DFT results

Task: estimate the r2SCAN meta-GGA result for an interstitial calcium atom (Ca_i) in monoclinic ScAl3N4 in Cm (remark: with the framework broken).
Answer: binding energy (BE) of one additional Ca atom -5.60 eV